Computed values

1. K4NdDy3Te8 [R-3m]: r²SCAN+rVV10 mean electron effective mass 0.52 m_e
2. Ba3Fe2SnO9 [P-3m1]: r²SCAN+U rms displacement along one axis at 298 K (Ba) 0.070 Å, rms displacement along one axis at 298 K (Fe) 0.064 Å, rms displacement along one axis at 298 K (Sn) 0.055 Å, rms displacement along one axis at 298 K (O) 0.099 Å